First-principles data

r2SCAN run on CaGeSeO6 in P312 finished: rms displacement at 298 K (O, c) = 0.082 Å, rms displacement at 298 K (O, perpendicular to c) = 0.074 Å
r2SCAN+U run on Y4MgV3O12 in No. 2 finished: rms displacement at 298 K (V, a) = 0.058 Å, rms displacement at 298 K (V, b) = 0.057 Å, rms displacement at 298 K (V, c) = 0.057 Å, rms displacement at 298 K (O, a) = 0.074 Å, rms displacement at 298 K (O, b) = 0.072 Å, rms displacement at 298 K (O, c) = 0.077 Å